| formula | symmetry | system | theory | remark | result |
|---|---|---|---|---|---|
| BiS | Cm, No. 8 | - | r2SCAN+rVV10 | metallic, and in good metals electrons carry most of the heat | bulk over shear modulus 1.78; longitudinal sound speed 2.81 km/s; transverse sound speed 1.59 km/s; mean sound speed 1.77 km/s; Debye temperature 175 K; minimum lattice thermal conductivity 0.37 W/(m K) |
| NbPSe | Immm, No. 71 | (010) slab | the study of adsorption in HSE06 (starting from r2SCAN's structures) | - | adsorption energy of H by HSE06 -0.38 eV |